First-principles data

r2SCAN gives TaMnRu2 [P4/mmm] an energy above the convex hull of 0.0 meV atom⁻¹, an atomisation energy per atom of 6.34 eV per atom, a density of states at the Fermi energy of 0.41 per eV per atom, a band value of the electronic specific heat coefficient of 3.84 mJ/(mol K²), a density of 12.39 g cm⁻³ and a formation energy E_f calculated with spin–orbit coupling (SOC) of -0.398 eV per atom.
r2SCAN predicts that CrCmOTe2 [C2/m] has an energy above the convex hull of 78 meV atom⁻¹, an atomisation energy per atom of 4.61 eV per atom, a density of states at the Fermi energy of 0.16 per eV per atom, a band value of the electronic specific heat coefficient of 0.45 ×10⁻⁴ k_B/K per atom, a density of 8.70 g cm⁻³ and a net magnetisation of 0.00 μB per formula unit.
r2SCAN predicts that Au2InGa3 intermetallic [P-1] has an energy above the convex hull of 101 meV atom⁻¹, an atomisation energy per atom of 3.11 eV per atom, a density of states at the Fermi energy of 0.32 per eV per atom, a band value of the electronic specific heat coefficient of 4.50 mJ/(mol K²), a density of 10.24 g cm⁻³ and a formation energy E_f calculated with spin–orbit coupling (SOC) of -0.160 eV per atom.
r2SCAN predicts that vanadium chromium aluminum carbide (VCrAlC) [P-6m2] has an energy above the convex hull of 61 meV atom⁻¹, an atomisation energy per atom of 5.20 eV per atom, a density of states at the Fermi energy of 0.43 per eV per atom, a band value of the electronic specific heat coefficient of 4.04 mJ/(mol K²) and a density of 5.08 g cm⁻³.
r2SCAN predicts that cerium protactinium plutonium nitride (CePa2Pu3N6) [C2/m] has an energy above the convex hull of 0.0 meV atom⁻¹, an atomisation energy per atom of 6.32 eV per atom, a density of states at the Fermi energy of 0.34 per eV per atom, a band value of the electronic specific heat coefficient of 9.7 mJ/(mol K²), a density of 12.65 g cm⁻³ and a formation energy E_f calculated with spin–orbit coupling (SOC) of -1.730 eV per atom.
r²SCAN+rVV10 gives gold ruthenium telluride (AuRuTe4) [P2/m] an energy above the convex hull of 67 meV atom⁻¹, an atomisation energy per atom of 3.60 eV per atom, a density of states at the Fermi energy of 0.38 per eV per atom, a band value of the electronic specific heat coefficient of 5.40 mJ/(mol K²), a density of 8.53 g cm⁻³ and a formation energy E_f calculated with spin–orbit coupling (SOC) of -0.175 eV per atom.
r2SCAN predicts that Y2In9Sn intermetallic [P4/mmm] has an energy above the convex hull of 59 meV atom⁻¹, an atomisation energy per atom of 3.05 eV per atom, a density of states at the Fermi energy of 0.46 per eV per atom, a band value of the electronic specific heat coefficient of 13.0 mJ/(mol K²), a density of 7.28 g cm⁻³ and a formation energy E_f calculated with spin–orbit coupling (SOC) of -0.295 eV per atom.
r²SCAN+rVV10 predicts that HgP2 [C2/m] has an energy above the convex hull of 28 meV atom⁻¹, an atomisation energy per atom of 2.58 eV per atom, a density of states at the Fermi energy of 0.15 per eV per atom, a band value of the electronic specific heat coefficient of 1.05 mJ/(mol K²), a density of 6.86 g cm⁻³ and a formation energy E_f calculated with spin–orbit coupling (SOC) of 0.016 eV per atom.
r²SCAN+rVV10 gives SbP [C2/m] an energy above the convex hull of 82 meV atom⁻¹, an atomisation energy per atom of 3.09 eV per atom, a density of states at the Fermi energy of 0.22 per eV per atom, a band value of the electronic specific heat coefficient of 1.06 mJ/(mol K²), a density of 4.70 g cm⁻³ and a formation energy E_f calculated with spin–orbit coupling (SOC) of 0.083 eV per atom.
r2SCAN gives RbAu2In2 [C2/m] an energy above the convex hull of 9 meV atom⁻¹, an atomisation energy per atom of 2.82 eV per atom, a density of states at the Fermi energy of 0.33 per eV per atom, a band value of the electronic specific heat coefficient of 3.95 mJ/(mol K²), a density of 8.50 g cm⁻³ and a formation energy E_f calculated with spin–orbit coupling (SOC) of -0.339 eV per atom.
r2SCAN predicts that Li3TiPt4 intermetallic [I4/mmm] has an energy above the convex hull of 13 meV atom⁻¹, an atomisation energy per atom of 4.80 eV per atom, a density of states at the Fermi energy of 0.22 per eV per atom, a band value of the electronic specific heat coefficient of 4.24 mJ/(mol K²), a density of 13.24 g cm⁻³ and a formation energy E_f calculated with spin–orbit coupling (SOC) of -0.751 eV per atom.
r2SCAN predicts that Ti12In3Al [P4/mmm] has an energy above the convex hull of 19 meV atom⁻¹, an atomisation energy per atom of 4.39 eV per atom, a density of states at the Fermi energy of 0.71 per eV per atom, a band value of the electronic specific heat coefficient of 26.9 mJ/(mol K²) and a density of 5.37 g cm⁻³.
r2SCAN gives MgZr3Rh2 [P4mm] an energy above the convex hull of 75 meV atom⁻¹, an atomisation energy per atom of 5.46 eV per atom, a density of states at the Fermi energy of 0.53 per eV per atom, a band value of the electronic specific heat coefficient of 7.44 mJ/(mol K²) and a density of 7.39 g cm⁻³.
r2SCAN predicts that Hf2Ta2Pd intermetallic [I4/mmm] has an energy above the convex hull of 25 meV atom⁻¹, an atomisation energy per atom of 6.84 eV per atom, a density of states at the Fermi energy of 0.80 per eV per atom, a band value of the electronic specific heat coefficient of 9.45 mJ/(mol K²), a density of 14.7 g cm⁻³ and a formation energy E_f calculated with spin–orbit coupling (SOC) of -0.288 eV per atom.
r2SCAN predicts that calcium iridium antimonide (CaIrSb2) [P4/nmm] has an energy above the convex hull of 112 meV atom⁻¹, an atomisation energy per atom of 4.20 eV per atom, a density of states at the Fermi energy of 0.38 per eV per atom, a band value of the electronic specific heat coefficient of 3.56 mJ/(mol K²), a density of 8.34 g cm⁻³ and a formation energy E_f calculated with spin–orbit coupling (SOC) of -0.615 eV per atom.
r2SCAN predicts that TiPdZn2 intermetallic [F-43m] has an energy above the convex hull of 36 meV atom⁻¹, an atomisation energy per atom of 3.35 eV per atom, a density of states at the Fermi energy of 0.47 per eV per atom, a band value of the electronic specific heat coefficient of 4.40 mJ/(mol K²) and a density of 8.17 g cm⁻³.
r2SCAN predicts that manganese zirconium selenide (MnZr4Se8) [C2/m] has an energy above the convex hull of 0.0 meV atom⁻¹, an atomisation energy per atom of 5.05 eV per atom, a density of states at the Fermi energy of 0.33 per eV per atom, a band value of the electronic specific heat coefficient of 10.1 mJ/(mol K²) and a density of 5.58 g cm⁻³.
r2SCAN gives yttrium zirconium copper silicide (YZrCu4Si4) [P4/mmm] an energy above the convex hull of 12 meV atom⁻¹, an atomisation energy per atom of 4.96 eV per atom, a density of states at the Fermi energy of 0.22 per eV per atom, a band value of the electronic specific heat coefficient of 5.3 mJ/(mol K²) and a density of 6.10 g cm⁻³.
r2SCAN predicts that HoCd3 intermetallic [Cmcm] has an energy above the convex hull of 0.0 meV atom⁻¹, a density of states at the Fermi energy of 0.43 per eV per atom, a band value of the electronic specific heat coefficient of 4.00 mJ/(mol K²) and a density of 9.09 g cm⁻³.
r2SCAN gives Tm2Re3Si5 [P4/mnc] (remark: 4f levels left out) an energy above the convex hull of 0.0 meV atom⁻¹, a density of states at the Fermi energy of 0.36 per eV per atom, a band value of the electronic specific heat coefficient of 8.6 mJ/(mol K²), a density of 10.62 g cm⁻³ and a formation energy E_f calculated with spin–orbit coupling (SOC) of -0.613 eV per atom.
r2SCAN gives barium gold gallium germanide (BaAu2GaGe) [P4/nmm] an energy above the convex hull of 16 meV atom⁻¹, an atomisation energy per atom of 3.70 eV per atom, a density of states at the Fermi energy of 0.47 per eV per atom, a band value of the electronic specific heat coefficient of 5.55 mJ/(mol K²), a density of 9.78 g cm⁻³ and a formation energy E_f calculated with spin–orbit coupling (SOC) of -0.591 eV per atom.
r²SCAN+rVV10 predicts that strontium copper antimonide (Sr3Cu2Sb4) [C2/m] has an energy above the convex hull of 85 meV atom⁻¹, an atomisation energy per atom of 3.55 eV per atom, a density of states at the Fermi energy of 0.011 per eV per atom, a band value of the electronic specific heat coefficient of 0.27 mJ/(mol K²), a density of 5.70 g cm⁻³ and a formation energy E_f calculated with spin–orbit coupling (SOC) of -0.741 eV per atom.
r2SCAN gives HoAsS [Pnma] an energy above the convex hull of 0.0 meV atom⁻¹, a density of states at the Fermi energy of 0.007 per eV per atom, a band value of the electronic specific heat coefficient of 0.051 mJ/(mol K²) and a density of 7.38 g cm⁻³.
r2SCAN gives La2RuIrIn4 [Amm2] an energy above the convex hull of 0.0 meV atom⁻¹, an atomisation energy per atom of 4.47 eV per atom, a density of states at the Fermi energy of 0.38 per eV per atom, a band value of the electronic specific heat coefficient of 7.12 mJ/(mol K²), a density of 9.18 g cm⁻³ and a formation energy E_f calculated with spin–orbit coupling (SOC) of -0.608 eV per atom.